First-principles data

Sc-Ni-Ru compound Sc4Ni2Ru in R-3m, No. 166; r²SCAN; reflectivity (450 nm) 44 %; reflectivity (550 nm) 42 %; reflectivity (633 nm) 41 %; reflectivity (650 nm) 45 %
Ga2GeTe in I-42d, No. 122, CB electrons; HSE06 + spin-orbit coupling; (S²σ/τ)_max at room temperature 17 ×10¹⁰ W/(m K² s); (S²σ/τ)_max at T = 600 K 58 ×10¹⁰ W/(m K² s); (S²σ/τ)_max at T = 900 K 110 ×10¹⁰ W/(m K² s)
strontium bismuth oxide (Sr4BiO6) in R-3c, No. 167; r²SCAN (remark: may be too low, without LO-TO splitting); highest phonon frequency ω_max 519 cm^-1
Ti (0001)/AlSb (100) stack, coincidence cell 4; r2SCAN+rVV10; shortest interfacial contact distance 2.63 Å; interface dipole (ID) 0.189 eV
Sc-Mg-Au-Sn compound Sc2MgAu4Sn in R-3m, No. 166; r²SCAN; maximum ρλ over the transport axes 16.1 ×10⁻¹⁶ Ω m²
AgInTeS in Cc, No. 9, mobile holes (h⁺); HSE06 + spin-orbit coupling; Seebeck coefficient at 900 K and a carrier concentration of 1e+18 cm⁻³ 662 μV K⁻¹; Seebeck coefficient at 900 K and a carrier concentration of 1e+19 cm⁻³ 473 μV K⁻¹; Seebeck coefficient at 900 K and a carrier concentration of 1e+20 cm⁻³ 287 μV K⁻¹; Seebeck coefficient at 900 K and a carrier concentration of 1e+21 cm⁻³ 134 μV K⁻¹
Al3SbTe3 in C222_1, No. 20; r2SCAN+rVV10; calculated energy gap 1.54 eV
YbAl2S4 in Cccm, at 600 K; r²SCAN; lattice contribution to the thermal conductivity along a within one grain of size 100 nm 2.7 W/(m·K); intragranular κ_lat along the b axis (grain size 100 nm) 0.71 W/(m·K); lattice thermal conductivity along the c axis within a single 100 nm grain 0.68 W/(m·K)
Ba2Pd6BiSb in C2/m; r2SCAN+rVV10; Vzz(Ba) 4.38 ×10²¹ V/m²; EFG asymmetry parameter η at the Ba site 0.52; magnitude of e²qQ/h at the Ba site 25.0 MHz; position of the highest-frequency peak in the barium NQR spectrum 13.0 MHz; Vzz(Bi) 27.4 ×10²¹ V/m²; EFG asymmetry parameter η at the Bi site 0.48
SrxCa1−xTa2O6 (x = 0.25) in Pnma, No. 62, random solid solution; r²SCAN; mixing enthalpy 3.2 meV atom⁻¹; ΔH_mix/[x(1 − x)] 0.155 eV per shared site; theoretical density 7.46 g/cm³; departure of the cell volume from Vegard's law (positive if larger) 0.1 %
Cs2K2Mg4SbP3 in I4mm, No. 107; HSE06; theoretical density 3.067 g/cm³; average nearest-neighbor distance ⟨dNN⟩ 2.952 Å; unit cell dimension a 6.491 Å; lattice constant c 16.86 Å; average of the 4 shortest interatomic distances from the P site 2.655 Å
Ti-Fe-Ni-Zn compound TiFeNiZn in F-43m, No. 216; PBEsol (remark: without LO-TO splitting); highest optical phonon frequency at Γ 268 cm^-1
Nb-In-Sn compound Nb2InSn in P2/m, No. 10; r²SCAN; theoretical density 8.08 g/cm³; energy above the convex hull of competing phases 58 meV atom⁻¹; cohesive energy Ec 4.75 eV atom⁻¹; electronic density of states at the Fermi level N(EF) 0.90 per eV per atom
bismuth tantalum oxide (BiTaO4) in Cm, No. 8; r²SCAN; lowest zone-center optical phonon frequency (negative if imaginary) 89.78 cm^-1; orientationally averaged electronic relative permittivity εr,∞ 4.778; direction-averaged n(0) 2.186
BaGdAgS3 in Cmcm; r2SCAN+rVV10; rms atomic displacement of silver per Cartesian direction at 0 K 0.045 Å; rms atomic displacement of barium per Cartesian direction at 0 K 0.042 Å; rms atomic displacement of gadolinium per Cartesian direction at 0 K 0.035 Å; rms atomic displacement of sulfur per Cartesian direction at 0 K 0.052 Å
LuBi(BO3)2 in R-3, Sn on Bi's site; r2SCAN with HSE06 band edges; emission linewidth at room temperature for electron capture by the 0 charge state 0.78 eV